Crystal & Space group & Functional & Result \\
\hline
trigonal Ta2NiS6 & P-31m & r²SCAN+rVV10 & sliding barrier ΔE_slide 2.92 meV/Å^2; barrier height for layer gliding (at the higher-barrier gap where there are two) 2.92 meV/Å^2 \\
rhombohedral LiVF6 & R3 & r²SCAN+U+rVV10 & sliding barrier ΔE_slide 1.00 meV/Å^2 \\
monoclinic OsVTe3 & P2_1/m & r²SCAN+rVV10 & sliding barrier ΔE_slide 4.93 meV/Å^2; barrier height for layer gliding (at the higher-barrier gap where there are two) 4.93 meV/Å^2 \\
GaRhSe3 & R3m & r²SCAN+rVV10 & sliding barrier ΔE_slide 2.61 meV/Å^2 \\
monoclinic CrBr3 & - & r²SCAN+rVV10 & sliding barrier ΔE_slide 1.03 meV/Å^2; barrier height for layer gliding (at the higher-barrier gap where there are two) 1.03 meV/Å^2 \\
KFeP & P4/nmm & r²SCAN+rVV10 & sliding barrier ΔE_slide 0.69 meV/Å^2; barrier height for layer gliding (at the higher-barrier gap where there are two) 0.69 meV/Å^2 \\
monoclinic Sb3AsTe6 & P2_1/m & r²SCAN+D4 & sliding barrier ΔE_slide 18.41 meV/Å^2; barrier height for layer gliding (at the higher-barrier gap where there are two) 18.41 meV/Å^2 \\
rhombohedral Sr2Sb & R-3m & vdW-DF3-opt2 & sliding barrier ΔE_slide 2.60 meV/Å^2; barrier height for layer gliding (at the higher-barrier gap where there are two) 2.60 meV/Å^2 \\
triclinic AgTa2F12 & P-1 & r²SCAN+D4 & sliding barrier ΔE_slide 6.74 meV/Å^2; barrier height for layer gliding (at the higher-barrier gap where there are two) 6.74 meV/Å^2 \\
monoclinic Cu12Al13Ge3O31(OH) & Pm & r²SCAN+U+rVV10 & sliding barrier ΔE_slide 3.59 meV/Å^2; barrier height for layer gliding (at the higher-barrier gap where there are two) 3.59 meV/Å^2 \\
rhombohedral Sr2YN2 & R-3m & r²SCAN+rVV10 & sliding barrier ΔE_slide 0.44 meV/Å^2; barrier height for layer gliding (at the higher-barrier gap where there are two) 0.44 meV/Å^2 \\
rhombohedral AlSiS3 & R-3 & r²SCAN+rVV10 & sliding barrier ΔE_slide 1.13 meV/Å^2 \\